Calculated properties

When strontium hafnate (R-3c) is calculated with DFT (PBEsol), the cell volume V (hexagonal axes) is 404.0 Å³ and the number of formula units Z is 6.
We ran DFT (PBEsol) on NiPdCoFe3 (Amm2) and found that its unit cell volume is 139.2 Å³ and its number of formula units Z is 2.